{"formula": "L12 ScIr3", "xc": "DFT (r2SCAN)", "electron–phonon coupling constant λ": 0.87, "percentage of the electron-phonon coupling constant λ from the three lowest branches [%]": 37, "T_c [K]": 7.5, "superconducting Tc from anisotropic theory [K]": 7.2, "McMillan T_c [K]": 7.7, "Tc (Allen-Dynes) [K]": 8.0}
{"formula": "monoclinic Nb6C5", "xc": "DFT (r2SCAN)", "electron–phonon coupling constant λ": 0.54, "percentage of the electron-phonon coupling constant λ from the three lowest branches [%]": 14, "T_c [K]": 3.4, "superconducting Tc from anisotropic theory [K]": 3.7, "McMillan T_c [K]": 4.0, "Tc (Allen-Dynes) [K]": 4.1, "experiment": "Nb6C5 (phase not stated): superconducting temperature = 8.3 K (NbC0.83 with ordered carbon vacancies)"}
{"formula": "AgTi3S6", "sg": "P-31c", "xc": "DFT (r2SCAN)", "electron–phonon coupling constant λ": 0.32, "percentage of the electron-phonon coupling constant λ from the three lowest branches [%]": 3, "T_c [K]": 0.00, "superconducting Tc from anisotropic theory [K]": 0.00, "electronic specific heat coefficient γ including electron-phonon enhancement [mJ/(K² mol of formula units)]": 12, "total density of states at E_F (spin up + spin down) [per eV per atom]": 0.38}
{"formula": "La3Pt2CuIn3", "sg": "P-62m", "xc": "PBEsol + spin-orbit coupling", "electron–phonon coupling constant λ": 0.36, "percentage of the electron-phonon coupling constant λ from the three lowest branches [%]": 19, "T_c [K]": 0.00, "superconducting Tc from anisotropic theory [K]": 0.00, "electronic specific heat coefficient γ including electron-phonon enhancement [mJ/(K² mol of formula units)]": 16, "total density of states at E_F (spin up + spin down) [per eV per atom]": 0.54}